PET-OMat-S (machine-learned potential) predicts that AuAlSiSe4 (I-4) has a unit cell volume (14 atoms) of 349.3 Å³ and a volume per atom of 24.95 Å³. PET-OMat-S (machine-learned potential) predicts that V5Al (C2/m) has a unit cell volume (12 atoms) of 165.6 Å³. SG4 gives ScMoC2 (P63/mmc) a unit cell volume of 86.66 Å³ and a number of formula units Z of 2. DFT-r2SCAN predicts that Pb3SrO4 (Pm-3m) has a unit cell volume of 140.5 Å³ and a number of formula units Z of 1. SevenNet-l3i5 (machine-learned potential) gives KZnCl3 (Pm-3m) a unit cell volume of 122.8 Å³ and a number of atoms in the cell of 5. rSCAN gives La2S3 (R-3c) a unit cell volume (hexagonal axes, Z = 6) of 888.8 Å³. rVV10 predicts that InAlTe3 (C2/m) has a unit cell volume of 687.4 Å³ and a number of atoms in the cell of 20. GFN1-xTB (tight binding) predicts that CuAu-type In0.5Ga0.5P has a unit cell volume of 96.26 Å³ and a number of atoms in the cell of 4.